Ag3AuIn2(SO4)6 [P-1] was studied in r²SCAN, quasi-harmonic to first order, at constant pressure, with the electrons' part, if any, where its Cp(300 K) from r2SCAN equals 608 J/(mol K). BaMgF4 [Cmc2_1, no. 36] was studied in r²SCAN, quasi-harmonic to first order, at constant pressure, with the electrons' part, if any, where its Cp(300 K) from r2SCAN equals 132.6 J/(mol K). Within r²SCAN, quasi-harmonic to first order, at constant pressure, with the electrons' part, if any, Sr2MgAg2 [C2/c, no. 15] is found to have a Cp(300 K) from r2SCAN of 127.0 J/(mol K). MoS2 [P63/mmc] was studied in r²SCAN+rVV10, quasi-harmonic to first order, at constant pressure, with the electrons' part, if any (remark: relaxed again to a volume 9% larger than its try's), where its Cp(300 K) from r2SCAN equals 62.7 J/(mol K). As measured, it has a heat capacity of 63.6 J/(mol K) (molybdenite, C7, 298.15 K). Mn3Co20B6 [Fm-3m, no. 225] was studied in r²SCAN, quasi-harmonic to first order, at constant pressure, with the electrons' part, if any, where its Cp(300 K) from r2SCAN equals 652 J/(mol K). Within r²SCAN+rVV10, quasi-harmonic to first order, at constant pressure, with the electrons' part, if any, CsAsS3 [C2/m, no. 12] is found to have a Cp(300 K) from r2SCAN of 119.0 J/(mol K). Sn3SiO8 [Immm, no. 71] was studied in r²SCAN, quasi-harmonic to first order, at constant pressure, with the electrons' part, if any, where its Cp(300 K) from r2SCAN equals 214 J/(mol K). Y5Si2B8 [P4/mbm, no. 127] was studied in r²SCAN, quasi-harmonic to first order, at constant pressure, with the electrons' part, if any, where its Cp(300 K) from r2SCAN equals 274 J/(mol K). Within r²SCAN, quasi-harmonic to first order, at constant pressure, with the electrons' part, if any, PtHfO4 [Pmn2_1, no. 31] is found to have a Cp(300 K) from r2SCAN of 111.0 J/(mol K). Within r²SCAN, quasi-harmonic to first order, at constant pressure, with the electrons' part, if any, TiGeO4 [Cmmm, no. 65] is found to have a Cp(300 K) from r2SCAN of 108.0 J/(mol K). Within r²SCAN, quasi-harmonic to first order, at constant pressure, with the electrons' part, if any, Rb3KLi2Fe2F12 [R3m, no. 160] is found to have a Cp(300 K) from r2SCAN of 464 J/(mol K). PrAlO3 [R-3c] was studied in r²SCAN, quasi-harmonic to first order, at constant pressure, with the electrons' part, if any, where its Cp(300 K) from r2SCAN equals 93.5 J/(mol K). AgIn3P2Se2 [P-4m2, no. 115] was studied in r²SCAN+rVV10, quasi-harmonic to first order, at constant pressure, with the electrons' part, if any, where its Cp(300 K) from r2SCAN equals 186.4 J/(mol K). calcite-type AlBO3 [R-3c, no. 167] was studied in r²SCAN, quasi-harmonic to first order, at constant pressure, with the electrons' part, if any, where its Cp(300 K) from r2SCAN equals 70.0 J/(mol K). Within r²SCAN, quasi-harmonic to first order, at constant pressure, with the electrons' part, if any, U2RhC2 [I4/mmm, no. 139] is found to have a Cp(300 K) from r2SCAN of 112.5 J/(mol K). CaPd3Se4 [Pm-3n, no. 223] was studied in r²SCAN, quasi-harmonic to first order, at constant pressure, with the electrons' part, if any, where its Cp(300 K) from r2SCAN equals 192.8 J/(mol K). α-Zn3V2O8 was studied in r²SCAN, quasi-harmonic to first order, at constant pressure, with the electrons' part, if any, where its Cp(300 K) from r2SCAN equals 250 J/(mol K). Cu2CdSnTe2S2 [C2, no. 5] was studied in r²SCAN+rVV10, quasi-harmonic to first order, at constant pressure, with the electrons' part, if any, where its Cp(300 K) from r2SCAN equals 190.4 J/(mol K). Mg2Hf3Ta2N8H2 [R-3m] was studied in r²SCAN+rVV10, quasi-harmonic to first order, at constant pressure, with the electrons' part, if any, where its Cp(300 K) from r2SCAN equals 292 J/(mol K). hexagonal Sb2Te was studied in r²SCAN+rVV10, quasi-harmonic to first order, at constant pressure, with the electrons' part, if any, where its Cp(300 K) from r2SCAN equals 74.7 J/(mol K). Ru7Pd5As36 [P-3, no. 147] was studied in r²SCAN, quasi-harmonic to first order, at constant pressure, with the electrons' part, if any, where its Cp(300 K) from r2SCAN equals 1128 J/(mol K). Within r²SCAN, quasi-harmonic to first order, at constant pressure, with the electrons' part, if any, Ni2GeO4 [Fd-3m] is found to have a Cp(300 K) from r2SCAN of 131.6 J/(mol K). hetaerolite (ZnMn2O4) was studied in r²SCAN, quasi-harmonic to first order, at constant pressure, with the electrons' part, if any, where its Cp(300 K) from r2SCAN equals 135.1 J/(mol K). Within r²SCAN, quasi-harmonic to first order, at constant pressure, with the electrons' part, if any, Na7Sr8Mg9 [R-3m, no. 166] is found to have a Cp(300 K) from r2SCAN of 612 J/(mol K). MnNi4Al3 [R-3m, no. 166] was studied in r²SCAN, quasi-harmonic to first order, at constant pressure, with the electrons' part, if any, where its Cp(300 K) from r2SCAN equals 185.6 J/(mol K). ThCu2Si2 [I4/mmm, no. 139] was studied in r²SCAN, quasi-harmonic to first order, at constant pressure, with the electrons' part, if any, where its Cp(300 K) from r2SCAN equals 117.0 J/(mol K). Within r²SCAN, quasi-harmonic to first order, at constant pressure, with the electrons' part, if any, Ba3Zr2O7 [I4/mmm] is found to have a Cp(300 K) from r2SCAN of 258 J/(mol K). ScNbGaC [P-6m2, no. 187] was studied in r²SCAN, quasi-harmonic to first order, at constant pressure, with the electrons' part, if any, where its Cp(300 K) from r2SCAN equals 84.8 J/(mol K). Within r²SCAN, quasi-harmonic to first order, at constant pressure, with the electrons' part, if any, La3GaO6 [Cmc21] is found to have a Cp(300 K) from r2SCAN of 210 J/(mol K). Within r²SCAN, quasi-harmonic to first order, at constant pressure, with the electrons' part, if any, KAlTe2 [I4/mcm, no. 140] is found to have a Cp(300 K) from r2SCAN of 97.6 J/(mol K). Zr2TiO6 [Pbcn, no. 60] was studied in r²SCAN, quasi-harmonic to first order, at constant pressure, with the electrons' part, if any, where its Cp(300 K) from r2SCAN equals 171.9 J/(mol K). Within r²SCAN, quasi-harmonic to first order, at constant pressure, with the electrons' part, if any, ScTaMn3Co [P2_13, no. 198] is found to have a Cp(300 K) from r2SCAN of 142.8 J/(mol K).